Computed values

According to r²SCAN+rVV10, trigonal ordered HfTe1.5Se0.5 (space group P-3m1) has an energy above hull of 11 meV/atom, a cohesive energy of 5.04 eV/atom, a states at Fermi level of 0.07 per eV per atom, an unenhanced Sommerfeld coefficient of 0.51 mJ/(mol K²), a density of 7.64 g/cm³ and a formation energy with spin-orbit coupling of -1.109 eV/atom.